- LaRhPtGa₂ in P4/nmm: r²SCAN (remark: metallic, and in good metals electrons carry most of the heat) K/G 3.61, v_l 4.20 km/s, shear sound velocity 1.89 km/s, mean sound velocity v_m 2.13 km/s, T_D 237 K, κ_min 0.62 W m⁻¹ K⁻¹